Crystal & Space group & Theory & Result \\
\hline
Ba$_{2}$MgCd$_{2}$As$_{4}$ & C2/m & r2SCAN+rVV10 & volume of the conventional unit cell (18 atoms) 481.7 Å³; volume per atom 26.76 Å³ \\
RbGaGeBrCl$_{5}$ & P1 & LDA & conventional cell volume 249.8 Å³; number of formula units Z 1 \\
InGa$_{2}$P$_{2}$As & Imm2 & PET-MAD-S 1.6 (machine-learned potential) & cell volume (12 atoms) 273.7 Å³ \\
K$_{2}$CoPt$_{2}$S$_{4}$ & C2/m & HSE06 & volume of the unit cell (18 atoms) 428.2 Å³ \\
Ti$_{2}$TaNbCo$_{4}$Al$_{4}$ & Cm & PBEsol & unit cell volume 326.6 Å³; number of atoms in the cell 24 \\
elpasolite Cs$_{2}$NaYF$_{6}$ & Fm$\bar{3}$m & HSE06 & volume of the unit cell 757.6 Å³; number of atoms in the cell 40; volume per atom 18.94 Å³ \\
CeEuRu$_{6}$B$_{4}$ & Pmmm & r2SCAN & unit cell volume (12 atoms) 158.6 Å³; volume per atom 13.22 Å³ \\
IrAl$_{2}$ & P4/mmm & PBEsol & volume of the conventional unit cell (3 atoms) 50.53 Å³; volume per atom 16.84 Å³ \\
NaGdCd$_{10}$O$_{8}$S$_{4}$ & P1 & r2SCAN & unit cell volume (Z = 1) 454.6 Å³ \\
Ba$_{2}$CdCaSe$_{4}$ & P2/m & AM05 & unit cell volume 235.7 Å³; number of formula units Z 1 \\
Mn$_{5}$Fe$_{4}$Ge$_{2}$Se$_{5}$ & I4/mmm & r2SCAN & unit cell volume 569.6 Å³; number of atoms in the cell 32; volume per atom 17.80 Å³ \\
CrHgTe$_{4}$ & P2/m & MACE-MPA-0 (machine-learned potential) & unit cell volume 179.9 Å³; number of formula units Z 1; volume per atom 29.99 Å³ \\
VTaO$_{4}$ & Cmmm & LDA & volume of the unit cell (Z = 2) 126.7 Å³ \\
GdBi$_{6}$Ge$_{5}$SbTe$_{14}$ & Cm & r2SCAN+rVV10 & unit-cell volume (Z = 2) 1719 Å³; volume per atom 31.83 Å³ \\
Ta$_{5}$Pt & Cmmm & r2SCAN & unit cell volume 208.5 Å³; number of formula units Z 2; volume per atom 17.38 Å³ \\
SnSiS2Se2 & C2 & PET-OMat-S (machine-learned potential) & volume of the conventional unit cell 349.1 Å³; number of atoms in the cell 12 \\
trigonal Li$_{2}$ZrF$_{6}$ & - & optB88-vdW & unit-cell volume (Z = 1) 100.4 Å³ \\
TiSn$_{2}$S$_{2}$Te$_{2}$Se$_{2}$ & C2/m & rev-vdW-DF2 & unit cell volume 468.8 Å³; number of atoms in the cell 18; volume per atom 26.04 Å³ \\
B2 IrAl & Pm$\bar{3}$m & WC & unit-cell volume 26.83 Å³; number of atoms in the cell 2; volume per atom 13.41 Å³ \\
Hg$_{2}$Zn$_{3}$STe$_{4}$ & R3m & PET-OMAD-S+D3(BJ) (machine-learned potential) & conventional cell volume (hexagonal axes) 828.2 Å³; number of formula units Z 3 \\
KMgAlP$_{2}$ & P2/m & HSE06 & conventional cell volume (Z = 2) 233.4 Å³ \\
AgGaS$_{2}$O$_{8}$ & C2/m & r2SCAN & unit cell volume (24 atoms) 295.3 Å³ \\
SnC & R3m & PBE & volume of the unit cell (hexagonal axes) 1085 Å³; number of formula units Z 33; volume per atom 16.44 Å³ \\
Li$_{3}$CaMg$_{2}$Bi$_{3}$ & Imm2 & HSE06 & unit cell volume (18 atoms) 500.0 Å³; volume per atom 27.78 Å³ \\
L12 Pd$_{3}$Ti & - & rSCAN & unit-cell volume 59.12 Å³; number of atoms in the cell 4 \\
Sr$_{2}$Zr$_{2}$As$_{3}$Cl$_{3}$ & Amm2 & PBE & unit cell volume 543.2 Å³; number of formula units Z 2; volume per atom 27.16 Å³ \\
KRhTe$_{2}$ & P$\bar{3}$m1 & r2SCAN & unit-cell volume (Z = 1) 113.1 Å³ \\
rock-salt PbSe & - & PW91 & unit cell volume (8 atoms) 238.6 Å³ \\
RbLiTa$_{2}$O$_{6}$ & Amm2 & PBE & unit-cell volume (20 atoms) 262.2 Å³ \\
Al$_{2}$VCr$_{2}$N$_{5}$ & R3m & MACE-MPA-0 (machine-learned potential) & unit cell volume (hexagonal axes) 257.1 Å³; number of formula units Z 3 \\
RePt$_{6}$Zn & P4/mmm & SevenNet-0 (machine-learned potential) & unit cell volume (8 atoms) 122.2 Å³; volume per atom 15.28 Å³ \\
NaCl-type ScS & - & r2SCAN & unit cell volume (Z = 4) 141.4 Å³ \\